Computed values

crystal & symmetry & method & unit cell volume [Å³] & number of formula units Z \\
\hline
AlSH & P$\bar{6}$m2 & SCAN & 32.81 & 1 \\